Compound; Space group; System; Theory; net spin moment change of the simulation cell after inserting one helium atom [Bohr magnetons]
trigonal Lu6Ta3C8; P-31m; helium at an interstitial site; r²SCAN; -0.91